Q: What does PBEsol give for monoclinic Cd$_2$Zn$_2$STe$_3$ in Cm?
A: The cell volume V is 451.9 Å³, the number of atoms in the cell is 16 and the volume per atom is 28.24 Å³.

Task: estimate the r2SCAN result for tetragonal Ba$_5$Au$_3$ in I4/mcm.
Answer: cell volume V (32 atoms) 1227 Å³ and volume per atom 38.33 Å³

Task: estimate the PBEsol result for CuAu-type In$_{0.5}$Ga$_{0.5}$P.
Answer: cell volume V (4 atoms) 91.42 Å³ and volume per atom 22.86 Å³

Q: What does LDA give for rhombohedral Mg$_2$LaNbO$_6$ in R3?
A: The cell volume V (hexagonal axes, 30 atoms) is 345.1 Å³.

Task: estimate the r2SCAN result for Heusler SmAg2In.
Answer: cell volume V (Z = 4) 347.2 Å³ and volume per atom 21.70 Å³

Task: estimate the BEEF-vdW result for rhombohedral Mg$_3$ZnSe$_4$ in R-3m.
Answer: cell volume V (hexagonal axes) 500.0 Å³ and number of formula units Z 3

Task: estimate the PBE result for orthorhombic ZrHfO$_4$ in Cmmm.
Answer: cell volume V 153.0 Å³ and number of formula units Z 2

Task: estimate the r²SCAN+rVV10 result for TiCl2 in R3m.
Answer: cell volume V (hexagonal axes, 9 atoms) 171.5 Å³

Task: estimate the r2SCAN result for IrSiS in P21.
Answer: cell volume V 189.6 Å³ and number of formula units Z 4

Task: estimate the r²SCAN+D3(BJ) result for BeZnI3Br in P1.
Answer: cell volume V (6 atoms) 210.2 Å³

Q: What does r²SCAN+U give for Ca2Ni5O12 in P-1?
A: The cell volume V is 213.8 Å³ and the number of formula units Z is 1.

Q: What does r2SCAN give for BaCa2Au in Immm?
A: The cell volume V is 297.5 Å³ and the number of formula units Z is 2.

Task: estimate the r2SCAN result for orthorhombic LaScS$_3$ in Pnma.
Answer: cell volume V 457.6 Å³ and number of formula units Z 4

Task: estimate the SOGGA result for LiNbO3-type ZnTiO$_3$ in R3c.
Answer: cell volume V (hexagonal axes, Z = 6) 304.9 Å³

Task: estimate the r2SCAN result for monoclinic Rh$_5$Pd$_2$Pt$_5$ in C2/m.
Answer: cell volume V (24 atoms) 352.1 Å³

Q: What does PBEsol give for hexagonal CaCuAs in P-6m2?
A: The cell volume V (Z = 1) is 58.96 Å³.

Task: estimate the PET-OMAD-S (machine-learned potential) result for tetragonal Ba$_4$SbBiO in I4mm.
Answer: cell volume V (Z = 2) 507.3 Å³

Task: estimate the PBEsol result for rhombohedral Na$_2$NbNO$_6$ in R32.
Answer: cell volume V (hexagonal axes, Z = 3) 430.0 Å³

Task: estimate the HSE06 result for monoclinic Cu$_2$MgSiO$_4$ in C2/m.
Answer: cell volume V (Z = 2) 163.0 Å³

Q: What does SevenNet-0 (machine-learned potential) give for monoclinic VCo$_3$Ni$_2$ in C2/m (remark: doubtful: it relaxed to a cell whose proportions differ from the given one's by over 8%)?
A: The cell volume V (12 atoms) is 130.0 Å³.

Q: What does PET-OMAD-S (machine-learned potential) give for cubic CoPt$_3$Si$_8$ in Pm-3m?
A: The cell volume V is 179.1 Å³ and the number of atoms in the cell is 12.

Task: estimate the SCAN result for trigonal Zr$_3$W$_3$Al$_2$C$_4$ in P3m1.
Answer: cell volume V 163.2 Å³ and number of atoms in the cell 12

Q: What does r2SCAN give for rhombohedral GdNiAl$_4$Ge$_2$ in R-3m?
A: The cell volume V (hexagonal axes, 24 atoms) is 446.4 Å³.

Task: estimate the PET-OMAD-S (machine-learned potential) result for Y3LuSb2Te2 in Cm.
Answer: cell volume V 448.7 Å³, number of formula units Z 2 and volume per atom 28.05 Å³

Q: What does HSE06 give for monoclinic Sr$_3$MoO$_6$ in C2/m?
A: The cell volume V (Z = 2) is 295.9 Å³.

Q: What does r2SCAN give for monoclinic Hf$_4$Ti$_4$Ni$_3$Pd in Pm?
A: The cell volume V is 203.1 Å³ and the number of formula units Z is 1.

Q: What does LDA give for rutile MgF$_2$?
A: The cell volume V (Z = 2) is 63.93 Å³.

Task: estimate the SevenNet-l3i5 (machine-learned potential) result for hexagonal La$_2$NiCuAs$_2$ in P-6m2.
Answer: cell volume V 127.4 Å³ and number of atoms in the cell 6

Task: estimate the r²SCAN+U+rVV10 result for hexagonal MoBr$_3$ in P6$_3$/mcm.
Answer: cell volume V 239.2 Å³, number of formula units Z 2 and volume per atom 29.90 Å³

Task: estimate the SOGGA result for monoclinic Ba$_2$MgCdZn$_2$Se$_6$ in C2/m.
Answer: cell volume V 587.5 Å³, number of atoms in the cell 24 and volume per atom 24.48 Å³

Q: What does r2SCAN give for monoclinic Ni$_2$AgCu$_5$ in C2/m?
A: The cell volume V (16 atoms) is 190.8 Å³.

Task: estimate the r2SCAN result for hexagonal Ti$_2$Ta$_3$W$_2$N$_8$ in P-6m2.
Answer: cell volume V 151.8 Å³, number of formula units Z 1 and volume per atom 10.12 Å³